K2Mg2TeO6 in C2/m / r2SCAN / bulk modulus B: 82 GPa